{"compound": "a-Zr0.72Ta0.28O2.14", "method": "r2SCAN+rVV10", "remark": "a learned potential made the glass", "harmonic lattice specific heat C_V at 500 K [kJ/(kg K)]": 0.463, "harmonic lattice specific heat C_V at 600 K [kJ/(kg K)]": 0.478}
{"compound": "Pm-3m TiTc(110) on I-42m Cu2ZnGeS4(110)", "method": "r2SCAN+rVV10", "remark": "this method failed a lab check: work of separation", "interface separation energy [J/m2]": 2.87}
{"compound": "RbCaUI6", "space_group": "P-31c, #163", "method": "r2SCAN+U", "net magnetic moment μ [μ_B/atom]": 0.33}
{"compound": "BiN2F5", "space_group": "Immm, #71", "method": "r2SCAN+rVV10", "avg. Bader vol. (Bi) [Å3]": 11.9, "avg. Bader vol. (N) [Å3]": 16.7, "avg. Bader vol. (F) [Å3]": 16.4}
{"compound": "Li2Ru2Ge2B", "space_group": "Cmcm", "method": "r2SCAN meta-GGA", "density ρ [g/cm³]": 7.18, "energy above the convex hull of competing phases [meV/atom]": 102, "cohesive energy of the solid [eV per atom]": 4.49, "total DOS at the Fermi energy [per eV per atom]": 0.29}
{"compound": "ScCo2Si2", "space_group": "I4/mmm", "method": "r2SCAN meta-GGA", "formation energy per atom [eV per atom]": -0.74}
{"compound": "RhPd4Pt15", "space_group": "P4/mmm, #123", "method": "r2SCAN meta-GGA", "avg. Bader vol. (Rh) [Å3]": 13.3, "avg. Bader vol. (Pd) [Å3]": 13.5, "avg. Bader vol. (Pt) [Å3]": 15.7}
{"compound": "Mg2RhPt", "space_group": "Fm-3m, #225", "method": "r2SCAN meta-GGA", "imaginary dielectric function ε_2 (interband only) at 0.5 eV": 15, "imaginary dielectric function ε_2 (interband only) at 0.75 eV": 18, "imaginary dielectric function ε_2 (interband only) at 1 eV": 23, "imaginary dielectric function ε_2 (interband only) at 1.25 eV": 28, "imaginary dielectric function ε_2 (interband only) at 1.5 eV": 26, "imaginary dielectric function ε_2 (interband only) at 2 eV": 17}
{"compound": "HfAl5", "space_group": "Cmmm", "system": "+2% uniaxial strain along [001]", "method": "HSE06 hybrid DFT", "remark": "without LO-TO splitting", "ω_max(Γ) [cm-1]": 316}
{"compound": "CoPt2Pd", "space_group": "P-1, #2", "method": "r2SCAN meta-GGA", "atomic volume [A^3/atom]": 14.5}
{"compound": "ordered Hf0.5Zr0.5O2", "space_group": "Pc, #7", "system": "substitutional Ta impurity at the Hf site paired with the Hf vacancy, modeled as an ordered alloy", "method": "HSE06 hybrid DFT", "remark": "the host may rearrange around Ta_Hf–v_Hf(0)", "total magnetization for charge state q = 0 [Bohr magnetons]": 1}
{"compound": "ZnIn2SnN4", "space_group": "I-42m", "method": "r2SCAN meta-GGA", "density ρ [g/cm³]": 6.71, "energy above the convex hull of competing phases [meV/atom]": 20, "cohesive energy of the solid [eV per atom]": 3.66}
{"compound": "La2NiGe2", "space_group": "C2/m, #12", "method": "r2SCAN meta-GGA", "occupation n_5d per La atom": 2.2, "occupied La 5d band center relative to the Fermi level [eV]": -2.10, "occupation n_4f per La atom": 0.2, "occupied La 4f band center relative to the Fermi level [eV]": -1.47, "occupation n_3d per Ni atom": 8.8, "occupied Ni 3d band center relative to the Fermi level [eV]": -1.81}
{"compound": "Ba3Sr2In4", "space_group": "P-3m1, #164", "method": "MACE-MPA-0 (machine-learned potential)", "atomic volume [A^3/atom]": 38.7}
{"compound": "Hf2W2CN2", "space_group": "Imm2, #44", "method": "r2SCAN+SOC", "atomic volume [A^3/atom]": 12.1}
{"compound": "Heusler NbCo2Al", "space_group": "Fm-3m, #225", "method": "PBEsol+DMFT", "largest screened d-shell local moment in the paramagnetic phase [Bohr magnetons]": 0.544, "largest equal-time local magnetic moment of any d shell [Bohr magnetons]": 1.707, "QP mass enhancement": 2.002}